Computed values

CaNiIn2 (space group Cmcm)
functional: r2SCAN+rVV10, for the best-conducting or the mean polarisation
remark: above a zero of ε1 at 2.00 eV that is too damped to count
lowest plasmon excitation energy (polarization-averaged or polarized along the best-conducting direction): 11.91 eV

Pd5Se4 (space group P2_1/c, monoclinic)
functional: r2SCAN, for the best-conducting or the mean polarisation
remark: above a zero of ε1 at 3.38 eV that is too damped to count
lowest plasmon excitation energy (polarization-averaged or polarized along the best-conducting direction): 16.52 eV

Y9Sn4Se10 (space group Cm, monoclinic)
functional: r2SCAN, for the best-conducting or the mean polarisation
remark: above a zero of ε1 at 1.64 eV that is too damped to count
lowest plasmon excitation energy (polarization-averaged or polarized along the best-conducting direction): 15.95 eV